{"formula": "Ba2AlTaO6 (barium aluminum tantalate)", "sg": "Fm-3m, no. 225", "case": "(110)-oriented surface", "xc": "r²SCAN", "remark": "may be polar", "E_surf [J/m^2]": 3.40}
{"formula": "GaLiO6Si2 clinopyroxene", "sg": "C2/c, no. 15", "xc": "r²SCAN", "c-axis hole mass m_h,c [m_e]": 2.9, "effective mass of holes in the b direction [m_e]": 3.2, "m_h* normal to the bc plane [m_e]": 28}